Calculated properties

Task: estimate the DFT (r2SCAN) result for cubic RaRuO<sub>3</sub> in Pm-3m.
Answer: volume of the unit cell 67.60 Å³ and number of atoms in the cell 5

Q: What does DFT (PBEsol) give for tetragonal La<sub>2</sub>PtO<sub>4</sub> in I4/mmm?
A: The volume of the unit cell (Z = 2) is 207.1 Å³.

Q: What does DFT (PBEsol) give for tetragonal Rb<sub>2</sub>MgI<sub>2</sub>Cl<sub>2</sub> in I4/mmm?
A: The cell volume (14 atoms) is 538.1 Å³.

Task: estimate the DFT (r2SCAN) result for orthorhombic Nb<sub>5</sub>Au in Cmmm.
Answer: unit cell volume 213.3 Å³, number of formula units Z 2 and volume per atom 17.78 Å³

Task: estimate the SevenNet-l3i5 (machine-learned potential) result for orthorhombic CsRb<sub>3</sub>Co<sub>2</sub>O<sub>4</sub> in Amm2.
Answer: unit-cell volume 493.6 Å³, number of formula units Z 2 and volume per atom 24.68 Å³

Task: estimate the PET-OMat-S (machine-learned potential) result for hexagonal MgNi<sub>2</sub>Te<sub>3</sub> in P6<sub>3</sub>22.
Answer: unit cell volume (Z = 2) 253.2 Å³

Task: estimate the HSEsol result for rhombohedral RbAgPdCl<sub>6</sub> in R3.
Answer: volume of the unit cell (hexagonal axes, 27 atoms) 697.4 Å³ and volume per atom 25.83 Å³

Q: What does DFT (PBEsol) give for tetragonal ZrGeO<sub>4</sub> in P-4m2?
A: The cell volume (6 atoms) is 63.31 Å³.